When Rh2CoPt3 [Cmmm] is calculated with DFT (PBEsol) (remark: another spin order may be lower), the magnetic moment is 3.48 μB per formula unit.
When cadmium(II) carbonate [R32] is calculated with DFT (r2SCAN), the total spin moment is 0.00 μB/formula unit.
We ran r2SCAN+U on ScMoO4 [Pbcn] and found that its total magnetic moment per formula unit is 0.00 μB.
When Mn$_2$GeCl$_6$ [C2/m] is calculated with PBEsol+SOC (remark: other calculations of this phase find no net moment), the net moment per formula unit is 10.00 μB.
When Mg$_2$SnSiP$_4$ [P1] is calculated with r2SCAN+rVV10, the net magnetic moment is 0.00 μB per formula unit.
We ran r2SCAN+rVV10 on Ta$_2$Nb$_2$CrN$_5$ [I4mm] (remark: not the ground state) and found that its magnetic moment is 3.04 μB/formula unit.
When Fe2Ir4Pt3 [C2/m] is calculated with hybrid DFT (HSE06) (remark: not the ground state), the total magnetic moment is 8.85 μB/formula unit.
When MgSn$_2$F$_6$ [Pmn2$_1$] is calculated with r2SCAN+rVV10, the magnetic moment per formula unit is 0.00 μB.
We ran r2SCAN+rVV10 on Cs1 I3 In1 [R$\bar{3}$, no. 148] and found that its net magnetic moment is 0.00 μB/formula unit.
When CaThSi$_2$Se$_6$ [R3] is calculated with rev-vdW-DF2, the total spin moment per formula unit is 0.00 μB.
We ran DFT (r2SCAN) on Ba4V6MoO16 [Fmm2] and found that its magnetic moment per formula unit is 0.00 μB.
When titanium disilicide [Cmmm] is calculated with DFT (r2SCAN), the net moment per formula unit is 0.00 μB.
When Li$_2$Ga$_2$Ge$_2$Si$_{10}$Se$_2$S [P-3m1] is calculated with r2SCAN+rVV10, the magnetic moment is 0.00 μB per formula unit.
When Hg$_2$AuS$_2$F [P2$_1$] is calculated with r2SCAN+D4, the total magnetic moment is 0.00 μB per formula unit.
When Co$_3$O$_2$(CO$_3$) [Amm2] is calculated with r2SCAN+rVV10, the total magnetic moment is 0.00 μB per formula unit.
We ran hybrid DFT (HSE06) on Y2Co2In [P4/mbm] (remark: doubtful) and found that its magnetic moment per formula unit is 2.04 μB.